{"compound": "Sb4Te2Se", "space_group": "R-3m, no. 166", "system": "temperature: 300, doping: 20", "method": "a relaxation time of 10 fs in LDA with spin-orbit coupling", "maximum n-type power factor at room temperature (τ = 10 fs) [μW/(cm K²)]": 27.1}